DFT results

At the HSE06 level, RbPbSbBr₄Cl₂ (C2) shows a volumetric mass density of 3.700 g/cm3, an average nearest-neighbor distance ⟨d_NN⟩ of 2.837 Å, an a-axis lattice constant of 7.417 Å, a lattice parameter b of 13.10 Å, a c of 7.442 Å and an angle between the a and c axes of the conventional cell of 92.30 °.
According to r2SCAN, Fe2Co3NiAl2 (Pn-3m) has a volumetric mass density of 7.20 g/cm3, a cohesive energy per atom of 4.82 eV/atom and an electronic density of states at the Fermi level N(E_F) of 0.259 per eV per atom.
At the r2SCAN+rVV10 level, LiSnP (P6₃mc) shows a volumetric mass density of 3.93 g/cm3, a signed distance to the hull of all other phases (positive above) of 53 meV atom⁻¹ and a cohesive energy per atom of 3.24 eV/atom.
At the r2SCAN+rVV10 level, BaBeSi (P6₃/mmc) shows a volumetric mass density of 4.00 g/cm3, a signed distance to the hull of all other phases (positive above) of 127 meV atom⁻¹, a cohesive energy per atom of 3.89 eV/atom and an electronic density of states at the Fermi level N(E_F) of 0.34 per eV per atom.
At the r2SCAN level, Ac2Ti2O7 (Cmc21) shows a volumetric mass density of 7.51 g/cm3 and a cohesive energy per atom of 6.94 eV/atom.
According to r2SCAN+rVV10, amorphous 80.2Ga₂O₃–19.8SnO₂ (mol%) (remark: a learned potential made the glass) has a specific mass of 5.48 g/cm3.
According to r2SCAN+U, Ba2NiUO6 (Fm-3m) has a volumetric mass density of 7.61 g/cm3 and a signed distance to the hull of all other phases (positive above) of -7 meV atom⁻¹.
According to r2SCAN, Cs₂N₂F (C2/m) has a volumetric mass density of 3.96 g/cm3 and a signed distance to the hull of all other phases (positive above) of 23 meV atom⁻¹.
According to PBEsol, Ti₄Ru₃Al (P4/mmm) has a volumetric mass density of 7.472 g/cm3, an average nearest-neighbor distance ⟨d_NN⟩ of 2.636 Å, an a-axis lattice constant of 3.069 Å, a c of 12.31 Å and a mean distance between the titanium site and the 12 closest atoms of 2.787 Å.
At the r2SCAN level, Ag3BO3 (R32) shows a volumetric mass density of 6.79 g/cm3.
According to r2SCAN+rVV10, W₃Te₂Se₄ (C2/c) has a volumetric mass density of 9.19 g/cm3, a signed distance to the hull of all other phases (positive above) of 25 meV atom⁻¹ and a cohesive energy per atom of 4.98 eV/atom.
According to r2SCAN, La₃AsO₆ (Cmc2₁) has a volumetric mass density of 5.75 g/cm3, a signed distance to the hull of all other phases (positive above) of 43 meV atom⁻¹ and a cohesive energy per atom of 6.30 eV/atom.
At the PBEsol level, Hf₂Rh (P3̄m1) shows a volumetric mass density of 14.23 g/cm3, an average nearest-neighbor distance ⟨d_NN⟩ of 2.785 Å, an a-axis lattice constant of 4.669 Å, a c of 5.683 Å and a mean distance between the rhodium site and the 14 closest atoms of 3.036 Å.
At the r2SCAN+rVV10 level, BaAu₂SiTe₄ (I4̄2m) shows a volumetric mass density of 7.19 g/cm3.
At the r2SCAN level, WVSiGe₃ (Cm) shows a volumetric mass density of 9.302 g/cm3, an average nearest-neighbor distance ⟨d_NN⟩ of 2.615 Å, an a-axis lattice constant of 8.717 Å, a lattice parameter b of 3.261 Å, a c of 6.513 Å and an angle between the a and c axes of the conventional cell of 112.0 °.
According to r2SCAN, wurtzite ZnSe (P6₃mc) has a volumetric mass density of 5.27 g/cm3, a signed distance to the hull of all other phases (positive above) of -523 meV atom⁻¹ and a cohesive energy per atom of 2.85 eV/atom. In the lab, it shows a density of 5.26 g/cm³ (wurtzite, 300 K). In the lab, ZnSe (F-43m) shows a cohesive energy of 2.58 eV per atom (heats of formation).